{"formula": "ZrWSi", "sg": "P-62m", "xc": "DFT-r2SCAN", "unit cell volume (9 atoms) [Å³]": 150.9, "volume per atom [Å³]": 16.76}
{"formula": "CdMnHf2C", "sg": "P4/mmm, No. 123", "xc": "DFT-PBEsol", "unit cell volume (5 atoms) [Å³]": 76.76}
{"formula": "SnSi3O8", "sg": "Cmmm", "xc": "SevenNet-0 (machine-learned potential)", "unit cell volume [Å³]": 218.2, "number of formula units Z": 2, "volume per atom [Å³]": 9.093}
{"formula": "hexagonal cadmium(II) telluride", "sg": "P63mc, No. 186", "xc": "DFT-PBEsol", "unit cell volume [Å³]": 135.5, "number of atoms in the cell": 4}
{"formula": "trivanadium heptaoxide (V3O7)", "sg": "I-4, No. 82", "xc": "DFT-PBE", "unit cell volume (40 atoms) [Å³]": 1294}
{"formula": "TiCu2Zn", "sg": "Fm-3m", "xc": "DFT (LDA)", "unit cell volume (Z = 4) [Å³]": 198.4}
{"formula": "WNbCN", "sg": "P3m1, No. 156", "xc": "DFT-r2SCAN", "unit cell volume (4 atoms) [Å³]": 42.78}
{"formula": "SnZrS2Se2", "sg": "P3m1, No. 156", "xc": "PBE+D3(BJ)", "unit cell volume (Z = 1) [Å³]": 141.3, "volume per atom [Å³]": 23.56}
{"formula": "NaLi3Te2", "sg": "P-4m2", "xc": "MACE-MPA-0 (machine-learned potential)", "unit cell volume (6 atoms) [Å³]": 155.3}
{"formula": "Bi2CoSr2O6", "sg": "Cmmm, No. 65", "xc": "PBE+U", "unit cell volume [Å³]": 693.9, "number of atoms in the cell": 44}
{"formula": "Cs4PdPtH4", "sg": "Cmmm", "xc": "DFT (LDA)", "unit cell volume [Å³]": 469.7, "number of atoms in the cell": 20}
{"formula": "Al2Cu2Co", "sg": "R3m, No. 160", "xc": "EAM (force field)", "unit cell volume (hexagonal axes) [Å³]": 204.1, "number of atoms in the cell": 15, "volume per atom [Å³]": 13.60}
{"formula": "wurtzite manganous oxide", "xc": "DFT-PBE", "unit cell volume (4 atoms) [Å³]": 51.00, "volume per atom [Å³]": 12.75}
{"formula": "CeCa2H8", "sg": "Immm, No. 71", "xc": "DFT-r2SCAN", "unit cell volume (22 atoms) [Å³]": 224.0}
{"formula": "PtScP", "sg": "Pnma, No. 62", "xc": "DFT-r2SCAN", "unit cell volume [Å³]": 189.5, "number of atoms in the cell": 12}
{"formula": "AlGaBeLi2S5", "sg": "C2, No. 5", "xc": "r2SCAN+rVV10", "unit cell volume [Å³]": 734.4, "number of atoms in the cell": 40}